Simulation summary

| Formula | Symmetry | Theory | Result |
|---|---|---|---|
| CaEuV2O6 | #31 | r2SCAN+U | E_above_hull 0.0 meV/atom; D(EF) 0.41 per eV per atom; unrenormalised electronic heat capacity coefficient 9.8 mJ/(mol K²); density ρ 5.83 g/cm^3 |
| Y2PtIn3 | #25 | r²SCAN | E_above_hull 108 meV/atom; cohesive energy 4.29 eV/atom; D(EF) 0.50 per eV per atom; unrenormalised electronic heat capacity coefficient 7.08 mJ/(mol K²); density ρ 8.28 g/cm^3; formation energy with SOC -0.769 eV/atom |
| Zr2Ni2Au | #127 | r²SCAN | E_above_hull 0.0 meV/atom; cohesive energy 5.39 eV/atom; D(EF) 0.55 per eV per atom; unrenormalised electronic heat capacity coefficient 6.50 mJ/(mol K²); density ρ 10.16 g/cm^3; formation energy with SOC -0.585 eV/atom |
| Cs2CuPdCl6 | #139 | r2SCAN+U+rVV10 | E_above_hull 11 meV/atom; D(EF) 0.12 per eV per atom; unrenormalised electronic heat capacity coefficient 2.8 mJ/(mol K²); density ρ 4.35 g/cm^3 |